{"compound": "MnCuSi", "space_group": "Cm", "method": "SevenNet-l3i5 (machine-learned potential)", "cell volume [Å³]": 141.0, "number of formula units Z": 4}
{"compound": "CeGdPt", "space_group": "Pnma", "method": "r2SCAN meta-GGA", "unit cell volume [Å³]": 317.6, "number of formula units Z": 4}
{"compound": "Co₁₁Pb₅", "space_group": "Pm3̄m", "method": "DFT-LDA", "cell volume V (Z = 1) [Å³]": 218.8}
{"compound": "Ba₈Mn₈O₂₁", "space_group": "C2", "method": "r2SCAN meta-GGA", "conventional cell volume [Å³]": 1019, "number of atoms in the cell": 74, "volume per atom [Å³]": 13.77}
{"compound": "Ba₂MgRhO₆", "space_group": "Fm3̄m", "method": "r2SCAN meta-GGA", "cell volume (40 atoms) [Å³]": 524.4}
{"compound": "Mg₃HgO₄", "space_group": "Pmmm", "method": "r2SCAN meta-GGA", "volume of the conventional unit cell [Å³]": 86.67, "number of formula units Z": 1}
{"compound": "Sb4In2Se3S5Cl2", "space_group": "P1", "method": "DFT (PBEsol)", "remark": "doubtful", "volume of the conventional unit cell [Å³]": 366.0, "number of formula units Z": 1}
{"compound": "KAsCO", "space_group": "R3m", "method": "SCAN", "cell volume V (hexagonal axes, Z = 3) [Å³]": 323.0}
{"compound": "MgP", "space_group": "Fm3̄m", "method": "r2SCAN meta-GGA", "volume of the unit cell (8 atoms) [Å³]": 150.3}
{"compound": "Li₂TaNbO₆", "space_group": "R3̄", "method": "PET-OMAD-S (machine-learned potential)", "unit cell volume (hexagonal axes) [Å³]": 317.0, "number of atoms in the cell": 30}
{"compound": "LaGaAl3", "space_group": "I4mm", "method": "r2SCAN meta-GGA", "cell volume (10 atoms) [Å³]": 206.8, "volume per atom [Å³]": 20.68}
{"compound": "Ti3Mo3Si5", "space_group": "Cm", "method": "DFT (PBE)", "volume of the conventional unit cell [Å³]": 336.1, "number of formula units Z": 2}
{"compound": "AlLaAgIn", "space_group": "F4̄3m", "method": "DFT-LDA", "conventional cell volume [Å³]": 354.3, "number of formula units Z": 4, "volume per atom [Å³]": 22.15}
{"compound": "IrCuGe₂₄Si₃₂P₆", "space_group": "P1", "method": "r2SCAN meta-GGA", "conventional cell volume [Å³]": 1325, "number of formula units Z": 1}
{"compound": "Fe2S3", "space_group": "R-3c", "method": "CHGNet 0.3.0 (machine-learned potential)", "unit cell volume (hexagonal axes, 30 atoms) [Å³]": 415.6}
{"compound": "HfAu", "space_group": "P4/nmm", "method": "PBE0", "conventional cell volume (4 atoms) [Å³]": 77.64}